First-principles data

* CsPbClF2 (P4mm): r2SCAN density 4.95 g/cm³, signed distance to the hull of all other phases (positive above) 50 meV atom⁻¹, cohesive energy per atom 3.69 eV per atom
* CsNbB2O6 (Pmn21): r2SCAN low-frequency dielectric constant 9.6